Computed values

Within r2SCAN+rVV10, EuI2 (P21/c) is found to have an effective mass of electrons of 1.00 m0.
Al2CuNiRu2Ti2 (P-4m2, #115) was studied in MS-PBEl, where its cell volume per atom equals 13.6 Å3/atom.
Within r2SCAN meta-GGA, BaLa4Ti4O15 (P3c1) is found to have an electron effective mass for density of states calculations of 11 m0, an electron effective density of states (Nc) at 300 K of 9.2e+20 per cm³, an E_CB2 − E_CB1 of 0.00 eV, a mh of 6.4 m0, a hole density-of-states effective mass of 12 m0 and a VB effective density of states at 300 K of 1e+21 per cm³.
Within r2SCAN meta-GGA, the (110) Ir2Bi2O7 surface (Fd-3m, #227) (outermost layer 2 O, subsurface BiIr) is found to have an electron work function of 4.68 eV.
Within HSE06+BSE, α-CF4 (C2/c, #15) is found to have an Eb (lowest direct exciton) of 3.405 eV, a spectral position of the lowest-energy bright exciton of 9.574 eV and a n(589 nm) with excitonic effects of 1.337.
Within PBEsol+DMFT, TiYB4 (Immm, #71) is found to have a maximum long-time d-shell magnetic moment in the paramagnetic phase of 0.097 Bohr magnetons, a maximum instantaneous local moment of a d shell of 1.542 Bohr magnetons and a mass enhancement m*/m of 1.081.
Within r2SCAN+rVV10, a film of hexagonal Ta2GaC(0001) on cubic AlP(110) (remark: this method failed a lab check: work of separation) is found to have an interfacial work of separation of 3.07 J m⁻².
Within rSCAN, CdPd5Se (P4/mmm, #123) (remark: doubtful: it includes the strain energy of another functional's geometry) is found to have a ΔHf of -0.32 eV/atom.